Task: estimate the PBEsol result for tungsten tetraboride (space group P63/mmc).
Answer: cell volume V 81.86 Å³ and number of formula units Z 2

Q: What does r2SCAN give for Ca10Al6Si13N30 (space group P1)?
A: The cell volume V (Z = 1) is 687.9 Å³ and the volume per atom is 11.66 Å³.

Q: What does r2SCAN give for Co3Ir2Si5 (space group P4/mmm)?
A: The cell volume V (Z = 1) is 115.7 Å³ and the volume per atom is 11.57 Å³.

Task: estimate the AFQMC result for perovskite potassium zinc trifluoride.
Answer: cell volume V 66.64 Å³, number of atoms in the cell 5 and volume per atom 13.33 Å³

Q: What does WC give for SrMgZnSi2 (space group I-4m2)?
A: The cell volume V is 203.2 Å³ and the number of formula units Z is 2.

Q: What does r2SCAN give for Mn2CoNi2Si (space group C2/m)?
A: The cell volume V (Z = 2) is 144.6 Å³.

Task: estimate the r2SCAN result for LaCoBeSi2 (space group I-4m2).
Answer: cell volume V (10 atoms) 161.4 Å³

Q: What does r2SCAN give for Y3Pd6Zn2 (space group Im-3m)?
A: The cell volume V is 836.4 Å³, the number of formula units Z is 4 and the volume per atom is 19.01 Å³.

Task: estimate the HSE06 result for LaNiAs2 (space group P4/nmm).
Answer: cell volume V (Z = 2) 163.2 Å³

Q: What does r²SCAN+rVV10 give for ZnPt(CN)6 (space group Fm-3m)?
A: The cell volume V is 1174 Å³ and the number of atoms in the cell is 56.

Task: estimate the PBEsol result for BaNb5O8 (space group P4/m).
Answer: cell volume V (Z = 1) 177.2 Å³ and volume per atom 12.66 Å³

Q: What does PBEsol give for Ta3Nb4C7 (space group C2/m)?
A: The cell volume V (28 atoms) is 307.7 Å³.

Q: What does r²SCAN+U give for Ba6Co7F26 (space group Cm)?
A: The cell volume V (Z = 2) is 1106 Å³.

Q: What does PBE+D3(BJ) give for W2MoReS8 (space group Pm)?
A: The cell volume V is 211.8 Å³, the number of formula units Z is 1 and the volume per atom is 17.65 Å³.

Task: estimate the MACE-MPA-0 (machine-learned potential) result for ordered Al0.5Ga1.5O3 (space group R3).
Answer: cell volume V (hexagonal axes, 30 atoms) 307.2 Å³

Task: estimate the B3PW91 result for HgAl2O4 (space group P-42m).
Answer: cell volume V 95.26 Å³ and number of formula units Z 1